Compound & Symmetry & System & Theory & Remark & Result & experiment \\
\hline
MgPd$_3$In$_3$ & R-3m & - & DFT (r2SCAN) & - & elastic stiffness constant C$_{11}$ 159 GPa; elastic stiffness constant C$_{12}$ 74.9 GPa; elastic stiffness constant C$_{13}$ 73.6 GPa; elastic stiffness constant C$_{33}$ 196 GPa; elastic stiffness constant C$_{44}$ 30.9 GPa; elastic stiffness constant C$_{14}$ 15.0 GPa & - \\
C5A3 (Ca$_5$Al$_6$O$_{14}$) & - & - & DFT (r2SCAN) & - & bulk modulus divided by modulus of rigidity 2.26; longitudinal wave velocity 7.64 km s⁻¹; transverse wave speed c$_T$ 4.03 km s⁻¹; mean acoustic wave velocity 4.50 km s⁻¹; Debye temperature T$_D$ 574 K; minimum lattice thermal conductivity 1.6 W/m-K & - \\
Ag (110) on ZnAl$_2$O$_4$ (110) & - & - & r2SCAN+rVV10 with HSE06 band edges & this method failed a lab check: a barrier's change between two metals on one substrate & barrier height Φ$_{Bn}$ 2.02 eV; barrier height Φ$_{Bp}$ 4.01 eV & - \\
LaY$_2$Pd$_2$Al$_7$ & R-3m & - & DFT (r2SCAN) & - & optical dielectric constant (real part, 633 nm) 4.1; imaginary relative permittivity (2nk) at 633 nm 22 & - \\
KYbMo$_2$O$_8$ & Pbcn & - & DFT (r2SCAN) & - & K 3p orbital occupancy per atom 6.0; normalized first moment of the occupied K 3p projected density of states about the VBM -11.02 eV; Yb 5d orbital occupancy per atom 1.1; normalized first moment of the occupied Yb 5d projected density of states about the VBM -3.30 eV; Yb 4f orbital occupancy per atom 13; normalized first moment of the occupied Yb 4f projected density of states about the VBM -1.39 eV & - \\
ScHf$_2$Sn & Cmcm & - & anisotropic Eliashberg theory in r2SCAN & - & r2SCAN superconducting critical temperature from the anisotropic Eliashberg equations 0.0 K & - \\
LaYCN$_2$O$_2$ & P3m1 & - & TASK & doubtful & directionally averaged hole effective mass (harmonic mean) 1.974 m0 & - \\
YNi$_2$ & Fd-3m & - & DFT (r2SCAN) & - & unscreened free-electron (Drude) plasma energy 3.02 eV; energy of the lowest-lying plasmon 13.00 eV; plasmonic figure of merit −ε′/ε″ at 633 nm 0.24; solar-weighted absorptance of an optically thick sample 37 %; visible light transmittance of a 10 nm film 20 %; absorptive part ε$_2$ of the interband dielectric function averaged from 800 to 2500 nm 53 & - \\
MgZr$_3$NiIr$_2$Al$_2$ & Amm2 & - & DFT (r2SCAN) & - & shear modulus μ 58.1 GPa; Young's modulus 154 GPa; Poisson's ratio ν 0.33; density 8.51 g/cc; K 148 GPa; universal elastic anisotropy (A$_U$) 1.4 & - \\
rutile SnO$_2$ & P4$_2$/mnm & zinc dopant on a tin site neighboring a niobium dopant on a tin site & DFT (r2SCAN) & - & acceptor ionization energy (-/0) 0.15 eV & - \\
kesterite Cu$_2$ZnSiSe$_4$ & - & hole-type charge carriers & HSE06 with spin–orbit coupling & - & max. power factor/τ (T = 300 K) 12 ×10¹⁰ W/(m K² s); max. power factor/τ (T = 600 K) 40 ×10¹⁰ W/(m K² s); max. power factor/τ (T = 900 K) 66 ×10¹⁰ W/(m K² s) & - \\
SrPdCd & P-6m2 & - & SevenNet-l3i5 (machine-learned potential) & - & lowest zone-center optical phonon frequency (negative if imaginary) 51.02 cm^-1 & - \\
SrScCuTe$_3$ & P2$_1$/m & - & DFT (r2SCAN) & without LO-TO splitting & highest Γ-point phonon frequency 233 cm^-1 & - \\
Pd$_2$HfIn & Fm-3m & - & DFT (r2SCAN) & - & temperature coefficient of resistance (TCR) at 300 K 0.34 % per K; specific electrical resistance at 77 K 13 micro-ohm cm; electrical resistivity ρ at 300 K of a 8 nm wire oriented along the most favourable of the three axes 66 micro-ohm cm; current-weighted average electron MFP ⟨ℓ⟩ at 300 K 2.6 nm; τ$_{Drude}$ (300 K) 4.2 fs; electronic thermal conductivity from the Wiedemann–Franz law at 300 K 13 W/m-K & - \\
Ti$_3$H$_4$ & Fd-3m & - & DFT (r2SCAN) & - & theoretical band gap E$_g$ 0.00 eV & - \\
InSbTe$_3$ & Cm & - & rev-vdW-DF2 & - & theoretical band gap E$_g$ 0.00 eV & - \\
CaFe2Ti2(PO4)6 & R3 & - & r2SCAN+U & - & O 2p orbital occupancy per atom 5.0; normalized first moment of the occupied O 2p projected density of states about the VBM -2.84 eV & - \\
ZrSb2 & Pnnm & 121Sb Mössbauer spectrum & DFT (r2SCAN) & - & average isomer shift relative to InSb -0.29 mm/s & - \\
Y$_8$P$_3$Te$_3$Se & R-3m & - & r2SCAN+rVV10 & - & Fermi-level density of states 0.38 per eV per atom & - \\
Ba2Cu2Cd2S5 & C2/m & +1% uniaxial strain along [001] & DFT-PBEsol & doubtful & one-third of the trace of the high-frequency dielectric tensor 7.300; zero-frequency electronic refractive index (directional average) 2.702 & - \\
Zr$_2$Mn$_3$Fe & C2 & - & DFT (r2SCAN) & - & relative change in magnetic moment per unit volumetric strain, (dM/M)/(dV/V) 1.55; K 88.5 GPa & - \\
CH$_3$O$_4$PZn & R-3 & - & r2SCAN+rVV10 & - & phosphorus electric field gradient (V$_{zz}$) -2.34 ×10²¹ V/m²; quadrupole asymmetry parameter for phosphorus 0.73 & - \\
Ba$_2$Pt$_3$CuSn$_4$ & P-4m2 & +3% [001] uniaxial strain & DFT (r2SCAN) & - & cell volume per atom 24.3 Å³/atom & - \\
EuO & Fm-3m & - & optB86b-vdW & - & elastic stiffness constant C$_{33}$ 230 GPa; elastic stiffness constant C$_{44}$ 55.6 GPa; elastic stiffness constant C$_{66}$ 55.6 GPa & C44 = 54.2 GPa (78 K) \\